Simulation summary

- rhombohedral KSr$_{2}$Ca$_{2}$N$_{2}$ClF$_{2}$ (R3m): DFT (r2SCAN) calculated density 3.48 g/cc, energy relative to competing phases 51 meV/atom, cohesion energy 4.26 eV per atom
- hexagonal YSc$_{2}$B$_{6}$ (P6/mmm): DFT (r2SCAN) bare conduction-electron plasma energy E$_{p}$ 5.10 eV, minimum Drude plasma frequency over polarization directions 4.91 eV, lowest plasmon energy ħω_pl 1.35 eV, width of the transparency window above the plasmon 0.00 eV, fraction of incident sunlight absorbed by an opaque specimen 52 %, visible light transmittance of a 10 nm film 40 %
- YSiO (R-3m): MACE-MPA-0 (machine-learned potential) atomic volume 17.3 Å3/atom
- monoclinic ordered Mg$_{0.8}$Zn$_{0.2}$O (C2/m): DFT (r2SCAN) one-dimensional r.m.s. amplitude of vibration of magnesium atoms at 298 K 0.064 Å, one-dimensional r.m.s. amplitude of vibration of zinc atoms at 298 K 0.068 Å, one-dimensional r.m.s. amplitude of vibration of oxygen atoms at 298 K 0.065 Å
- orthorhombic cobalt monophosphide(011) surface (Pnma): DFT (r2SCAN) non-dissociative NH$_{3}$ adsorption energy with the r2SCAN functional -0.59 eV
- monoclinic BiFeO (P2/c): r2SCAN+rVV10 a* minus b* in the CIE L*a*b* colour space -3.2
- tetragonal YPt$_{6}$In (P4/mmm): DFT (r2SCAN) bare conduction-electron plasma energy E$_{p}$ 4.46 eV, minimum Drude plasma frequency over polarization directions 4.24 eV, lowest plasmon energy ħω_pl 21.82 eV, fraction of incident sunlight absorbed by an opaque specimen 40 %, visible light transmittance of a 10 nm film 14 %, hyperbolic bandwidth 0.00 eV
- orthorhombic FeRhPd$_{2}$Pt$_{2}$ (Pmc2$_{1}$): DFT (r2SCAN) elastic constant C$_{44}$ 64.1 GPa, elastic constant C$_{55}$ 119 GPa, elastic constant C$_{66}$ 121 GPa
- Cu3Zn2Al2 (R-3m): DFT (r2SCAN) absorption cross section per unit volume of a small sphere in water from 400 to 700 nm 19 μm²/μm³, absorption cross section per unit volume of a small sphere in water from 700 to 1350 nm 2.4 μm²/μm³
- Ca3Ag2In9 (Immm): DFT (r2SCAN) atomic volume 24.9 Å3/atom
- orthorhombic Pd$_{2}$PtIn (Pmmn): DFT (r2SCAN) real part ε$_{1}$ of the complex permittivity for 633 nm light -7.8, imaginary permittivity ε″ at 633 nm 18
- triclinic Sb$_{4}$Te$_{4}$SeS$_{3}$ (P1): DFT-PBEsol v$_{t}$ (polycrystal) 1.444 km/s, Debye temperature (elastic) 157.1 K
- monoclinic K$_{3}$NpSn$_{2}$S$_{6}$ (C2/m): r2SCAN+rVV10 Np 6d PDOS at E$_{F}$ (states/eV/Np atom) 0.13, Np 5f PDOS at E$_{F}$ (states/eV/Np atom) 0.50, Sn 5s PDOS at E$_{F}$ (states/eV/Sn atom) 0.47, Sn 5p PDOS at E$_{F}$ (states/eV/Sn atom) 0.015, S 3p PDOS at E$_{F}$ (states/eV/S atom) 0.28
- tetragonal IrZn$_{8}$(100) surface (I4/mmm), 8.1 Å film: hybrid DFT (HSE06) electron work function 3.79 eV
- triclinic C$_{18}$H$_{10}$F$_{4}$ (P-1): hybrid DFT (HSE06) calculated energy band gap 3.35 eV
- TiSi2-type RuAl$_{2}$, C atom occupying an Al lattice site (CAl): r2SCAN with HSE06 band edges (remark: further charges may be stable) zero-phonon line energy E$_{ZPL}$ for capture of a hole by the defect with charge -2 0.37 eV, reorganization energy for hole capture by the q = -2 defect 0.12 eV, photoluminescence peak energy for radiative recombination of a valence-band hole with the defect in charge state -2 0.25 eV, photoluminescence linewidth at room temperature for recombination of a valence-band hole with the defect in charge state -2 0.19 eV
- Tl4WO5 (I4): DFT (r2SCAN) formation energy -1.44 eV per atom
- hexagonal PrRh3B2 (praseodymium rhodium boride) (P6/mmm, #191): DFT (r2SCAN) average net Bader charge per Pr atom 1.54 e, average net Bader charge per Rh atom -0.43 e, average net Bader charge per B atom -0.13 e
- indium monophosphide, Hf atom occupying an In lattice site (HfIn), in the growth that favours it most: r2SCAN+rVV10 with HSE06 band edges formation energy ΔE$_{f}$ with the Fermi level at the center of the bandgap 1.58 eV
- tetragonal Al$_{4}$SnSiTe$_{2}$ (I-4): DFT (LDA) elastic constant C$_{13}$ 39.09 GPa, elastic constant C$_{33}$ 82.55 GPa, elastic constant C$_{44}$ 36.46 GPa, Poisson's ratio ν$_{H}$ in the Hill approximation 0.269, speed of sound (longitudinal, polycrystalline) 4.871 km/s, v$_{t}$ (polycrystal) 2.740 km/s
- orthorhombic Au$_{8}$Ag$_{3}$Ga$_{2}$(110) surface (Cmmm), 7.0 Å film: DFT (r2SCAN) mean nearest-neighbour (NN) spacing 2.633 Å, slab thickness d between the centres of the outermost atoms 5.397 Å, minimum interatomic distance 2.489 Å
- cubic tin(IV) oxide (Pa-3), N atom occupying an O lattice site (NO), in the growth that favours it most: r2SCAN with HSE06 band edges (remark: further charges may be stable) formation energy ΔE$_{f}$ with the Fermi level at the center of the bandgap 2.44 eV
- K2CeNp2S6 (C2/m): r2SCAN+rVV10 electron DOS effective mass 2.7 m_0, electron effective density of states (Nc) at room temperature 1.1e+20 cm⁻³, separation between the lowest conduction band and the next one of the same spin 0.04 eV, separation between the spin-up and spin-down conduction band minima 0.77 eV, m$_{h}$ 7.5 m_0, effective hole mass for density of states calculations 8.5 m_0
- triclinic ThS$_{2}$Br$_{2}$ (P-1): r2SCAN+rVV10 shifted to the HSE06 gap optical absorption edge at 1 μm⁻¹ (direct transitions only) 3.35 eV, calculated E$_{onset}$ − E$_{g}$ 0.20 eV, optical absorption edge at 10 μm⁻¹ (direct transitions only) 4.22 eV, α$_{direct}$ at λ = 589 nm 0.00 per μm, η$_{max}$ of an ideal 0.5 μm thick solar cell (direct transitions only) 1.1 %
- PtSn (10-11) on a LaBr$_{3}$ (10-10) substrate: r2SCAN+rVV10 with HSE06 band edges (remark: this method failed a lab check: a barrier's change between two metals on one substrate) electron barrier height 1.48 eV, hole barrier height 2.92 eV
- CO2 (Pa-3), at 2 GPa: mBEEF calculated energy band gap 7.78 eV
- tetragonal Ca$_{4}$BiSbS (I4mm): r2SCAN+rVV10 atomic volume 31.0 Å3/atom
- tetragonal BaLa$_{2}$ZnO$_{5}$ (I4/mcm): DFT (r2SCAN) high-frequency dielectric constant ε$_{∞}$ 4.46, ionic dielectric constant 26.5, optical index n 2.11, linear birefringence 0.027, reflectance in the transparent region below the gap 0.128, electronic polarizability 17.7 Å³ per formula unit
- orthorhombic La$_{2}$VWN$_{4}$ (Pmma), 2 + 2 superlattice: PBEsol+DMFT maximum PM-phase persistent d-shell moment 0.316 μB, maximum short-time (τ = 0) d-shell moment 1.723 μB, mass enhancement m*/m 1.226
- monoclinic Li$_{2}$Ti$_{5}$Se$_{8}$ (C2/m): DFT (r2SCAN) atomic volume 19.4 Å3/atom
- Ca2FePt3Si4 (P-4m2): r2SCAN with spin–orbit coupling magnetocrystalline anisotropy constant 1.65 MJ/m³
- SrCaSn6 (P4/mmm): DFT (r2SCAN) Fermi-level DOS including spin-orbit effects 0.25 per eV per atom